Calculated properties

crystal  space group  method  TD-DFT optical penetration depth δ_p at λ = 30.4 nm [nm]  TD-DFT optical penetration depth δ_p at λ = 58.4 nm [nm]  30.4 nm reflectivity calculated with time-dependent DFT [%]  58.4 nm reflectivity calculated with time-dependent DFT [%]
In3Al5O12  Ia-3d, No. 230  DFT (r2SCAN)  15.0  6.7  0.90  16.6